Simulation summary

At the PBEsol+DMFT level, Ni$_{2}$CuMg$_{3}$ (P$\bar{3}$m1) shows an electronic heat capacity coefficient γ of 7.692 mJ/(mol K²).

According to DFT-r2SCAN, MoCr$_{4}$Ir (F$\bar{4}$3m) has an energy above hull of 268 meV/atom, a cohesive energy of 4.30 eV/atom, a states at Fermi level of 0.91 per eV per atom, an unenhanced Sommerfeld coefficient of 12.78 mJ/(mol K²), a density of 10.98 g/cm³ and a formation energy with spin-orbit coupling of 0.150 eV/atom.